Crystal & Symmetry & Functional & Result \\
\hline
Sc2Rh5AlB2 & P4/mbm & HSE06 + SOC & intrinsic carrier density at 300 K 9.6e+20 per cm³; intrinsic carrier density at 600 K 1e+21 per cm³; intrinsic carrier density at 900 K 1.1e+21 per cm³ \\
Sr2NiV11O22 & Pm & r2SCAN+U & V/N 10.6 A^3/atom \\